Calculated properties

Crystal, Space group, Method, Remark, Result
LuVCd, #42, MACE-MPA-0 (machine-learned potential), doubtful: it relaxed to a cell whose proportions differ from the given one's by over 8%, unit-cell volume 254.4 Å³; number of formula units Z 4
Ca3Cu7Zn2, #166, N12, -, unit-cell volume (hexagonal axes) 591.0 Å³; number of atoms in the cell 36
BaFeO2, #123, r2SCAN+U, -, unit-cell volume (Z = 1) 63.28 Å³
Yb4SiSe3, #47, DFT (PBEsol), -, unit-cell volume 188.0 Å³; number of formula units Z 1
K2Li4BiAs, #25, MS2, -, unit-cell volume (8 atoms) 206.8 Å³
LaSc2AlO6, #155, DFT (PBE), -, unit-cell volume (hexagonal axes) 379.1 Å³; number of formula units Z 3
YPt2Li, I4/mmm, r2SCAN meta-GGA, -, unit-cell volume (8 atoms) 140.4 Å³; volume per atom 17.56 Å³
FrNa2TaO4, I-42m, HISS, -, unit-cell volume 295.9 Å³; number of atoms in the cell 16; volume per atom 18.49 Å³
ZrPd2Cu, I4/mmm, MACE-MPA-0 (machine-learned potential), -, unit-cell volume 127.7 Å³; number of formula units Z 2
NiAg3O6, #65, CHGNet 0.3.0 (machine-learned potential), doubtful: it relaxed to a cell whose proportions differ from the given one's by over 8%, unit-cell volume (20 atoms) 253.8 Å³; volume per atom 12.69 Å³
yavapaiite-type BaGe(PO4)2, -, r2SCAN0, -, unit-cell volume 308.9 Å³; number of atoms in the cell 24; volume per atom 12.87 Å³
wurtzstannite CZTS, -, r2SCAN meta-GGA, -, unit-cell volume 317.1 Å³; number of atoms in the cell 16